Calculated properties

barium pyroborate [P2_1/c]; r2SCAN; total spin moment 0.00 μB per formula unit
ReW7Y16O48 [P1]; r2SCAN (remark: the magnetic order is undecided); magnetic moment 1.00 μB/formula unit
Rb2NiF6 [Fm-3m]; PBE; net moment 0.00 μB per formula unit
MnCa3S4 [R-3m]; r2SCAN; magnetic moment 0.00 μB per formula unit
NbAgSiS4 [P-1]; r²SCAN+rVV10; magnetic moment per formula unit 0.00 μB
Ga5BeMg3 [P-62m]; r2SCAN; net moment 0.00 μB per formula unit
Ni2Pt3Co3 [R3m]; r2SCAN (remark: another spin order may be lower); magnetic moment 8.41 μB/formula unit
VHfAlO6 [P2/c]; r2SCAN; magnetic moment 0.00 μB per formula unit
Ra2Ba2O(O2)3 [P4/nmm]; r²SCAN+rVV10; magnetic moment 0.00 μB per formula unit
Nb2CoLaO7Cl [P4/mmm]; r²SCAN-L (remark: another spin order may be lower); net magnetic moment 3.0 μB per formula unit
MoNb2B [Cmcm]; r2SCAN; magnetic moment per formula unit 0.00 μB
Mo3CdSe4 [P-1]; r2SCAN; net moment per formula unit 0.00 μB
Mn3MgLiNaO8 [R3m]; r2SCAN (remark: another spin order may be lower); net magnetic moment 9.00 μB per formula unit
Cr2LiIO6 [P-31m]; r2SCAN; total magnetic moment 0.00 μB per formula unit
BiYO4 [C2/c]; r²SCAN+rVV10; net moment per formula unit 0.00 μB
SrSnC [Ama2]; r2SCAN; total spin moment per formula unit 0.00 μB
WHoBa2O6 [I4/mmm]; r²SCAN+U (remark: 4f moments left out); net magnetic moment 0.00 μB per formula unit
PdAgNa2O4 [P2/m]; r2SCAN; magnetic moment 0.00 μB/formula unit
Li3Co5O10 [C2/m]; r²SCAN+U; net magnetic moment 0.00 μB per formula unit
Li3MgCO7P [P-1]; HSE06; net magnetic moment 0.00 μB per formula unit
CoAl7MoRu2 [Cm]; PBEsol+SOC (remark: another spin order may be lower); net magnetic moment 1.51 μB per formula unit
Bi2Ba2O5 [P-3]; r2SCAN; net magnetic moment per formula unit 0.00 μB
Mn2Sr2O5 [Pbam]; r2SCAN; total spin moment 0.00 μB per formula unit
MnCo5 [Cmmm]; mBEEF; net moment 11.98 μB/formula unit
VFeAg2S4 [Amm2]; PBEsol (remark: not the ground state); total magnetic moment 0.89 μB per formula unit
cubic perovskite PdSrH3; HSE06; magnetic moment 0.00 μB/formula unit
Ba3BeO5 [Pmma]; r2SCAN; net magnetic moment 0.00 μB/formula unit
Be2Ni3NaSb2 [R-3m]; r²SCAN+rVV10; magnetic moment 0.00 μB per formula unit
Na2Y2O7B2 [P2_1/c]; r2SCAN; magnetic moment 0.00 μB per formula unit
VHfO3 [R-3]; r²SCAN+U; total spin moment 0.00 μB/formula unit
Li2CsSb [Fm-3m]; r²SCAN+rVV10; magnetic moment 0.00 μB per formula unit
Rh2AgY3Te4 [I-42d]; r²SCAN+rVV10; magnetic moment per formula unit 0.00 μB